Calculated properties

BaSb2 in P2_1/m | Meep, on r2SCAN | wire grid polarizer contrast ratio at 365 nm 30.3 dB | transmission of the wire grid at 365 nm 65 %
CaSc2Ni3 in P4/mmm | PBEsol | mean density of states in a window of roughly ±0.2 eV centred on EF 0.666 states/eV per atom
LaNi2Al3 in Cmcm | r2SCAN | density of states at the Fermi level 0.42 per eV per atom
Sr3Se2S in Immm, (010) slab, Sr3Se2S termination above Sr3Se2S, from the bulk band edges | r2SCAN+rVV10 | CBM depth below vacuum 2.1 eV
K3Y2BiO6 in C2/m | r2SCAN | Vzz at the Y nucleus 7.25 ×10²¹ V/m² | η of the EFG at Y 0.00 | Vzz at the Bi nucleus 3.88 ×10²¹ V/m² | η of the EFG at Bi 0.03 | unsigned quadrupole coupling constant (QCC) of Bi 39.6 MHz | highest zero-field quadrupole resonance frequency of the Bi nuclei 6.59 MHz
La3AlGe in C2/m | r2SCAN | μ_0M_s 0.078 T | Fermi-level spin polarization 48 %
KTlF3 in P-1 | r2SCAN | mean atomic volume 19 A^3/atom
In7P4As3 in R3m | r2SCAN | density 5.081 g cm⁻³ | average nearest-neighbor distance ⟨dNN⟩ 2.576 Å | a 4.238 Å | lattice constant c 72.65 Å | average distance from the In site to its 4 nearest neighbors 2.595 Å
CsRbSnTe3 in P-1 | r2SCAN+rVV10 | conduction-band effective mass at 6° from [101] 0.81 m_e | conduction-band effective mass at 12° from [11−1] 1.3 m_e | conduction-band effective mass at 15° from [1−10] 3.1 m_e
RhPt in P4/mmm | r2SCAN | L* 91 | CIELAB a* 0.00 | b* 2 | metric chroma C*ab 2
PbLaBi3Nb2O11Te in P21 | HSE06 | calculated electronic band gap 0.9 eV
BaCu2Si2 in Cmcm | r2SCAN | density of states at the Fermi level 0.40 per eV per atom
InTaO4 in C2/m | GW (G0W0@r2SCAN) | calculated minimum direct band gap 6.14 eV | quasiparticle weight at the valence band maximum 0.76 | Z_CBM 0.83 | calculated Eg (with SOC) 5.56 eV | calculated SOC-corrected minimum direct gap 6.13 eV
Cs3Ag2PuCl8 in C2/m | r2SCAN+rVV10 | μ_0M_s 0.12 T
InSn3 in Immm | r2SCAN | indium 5s density of states at the Fermi energy per eV per indium atom 0.095 | indium 5p density of states at the Fermi energy per eV per indium atom 0.26 | tin 5s density of states at the Fermi energy per eV per tin atom 0.062 | tin 5p density of states at the Fermi energy per eV per tin atom 0.36
Y5Ga2As in I4/mcm | r2SCAN | net magnetization 0.0 μ_B/atom
Ag2In3 in C2/m, (100) slab, 9.0 Å thick film | HSE06 (remark: doubtful: it includes the strain energy of another functional's geometry) | surface energy γ 0.4 J/m^2
Cs2Co2PaO6 in P21/m | HSE06 | maximum magnitude of the atomic-sphere moment μ(Co) 2.79 Bohr magnetons | maximum magnitude of the atomic-sphere moment μ(O) 0.26 Bohr magnetons
AlInP2 (112) [zincblende (110)] deposited on AlGaAs2 (100) [zincblende (110)], coincidence cell 3 | r2SCAN+rVV10 with HSE06 band edges (remark: not checked against measurements) | ΔEv (AlInP2 relative to AlGaAs2) -0.44 eV | ΔEc (AlInP2 relative to AlGaAs2) 0.00 eV
Hf4TlGaN2 in P-6m2 | r2SCAN | ΔEf -1.2 eV atom⁻¹
La2YMg9 in R-3m | r2SCAN | absorption cross section per particle volume (C_abs/V) for a small sphere immersed in water, 400 to 700 nm 19 μm²/μm³ | absorption cross section per particle volume (C_abs/V) for a small sphere immersed in water, 700 to 1350 nm 5.1 μm²/μm³
SrCuP2O7 in P2_1/c | r2SCAN+U | θCW -1.4 K
CaMg2As2 (10-11) grown on InPO4 (010) | r2SCAN+rVV10 | interface separation energy 1.00 J/m^2 | minimum interfacial distance 1.94 Å | dipole-induced potential shift at the interface -2.25 eV
Mg2HfSn in P4/mmm | r2SCAN | Bader partial charge averaged over Mg sites 1.43 e | Bader partial charge averaged over Hf sites -0.57 e | Bader partial charge averaged over Sn sites -2.29 e